DFT results

formula & symmetry & case & method & theoretical E$_{g}$ [eV] \\
\hline
K3MoO4(OH) & Cc & - & HSE06 & 4.92 \\
Dion–Jacobson rubidium calcium tantalate & - & - & HSE06 & 3.72 \\
Mg$_{4}$TlAg$_{3}$ & No. 229 & - & LDA & 0.00 \\
InSbO$_{4}$ (indium antimonate) & No. 65 & - & HSE06 & 2.60 \\
VWB$_{4}$ & No. 186 & treated as non-magnetic & PBE & 0.00 \\
CuI$_{5}$Br$_{4}$ & No. 82 & - & r2SCAN+rVV10 & 0.46 \\
AuCl (gold monochloride) & No. 138 & start: r²SCAN & GW (G0W0@r2SCAN) & 3.31 \\
Y$_{2}$Al$_{3}$In$_{3}$N$_{8}$ & No. 35 & - & r²SCAN & 1.50 \\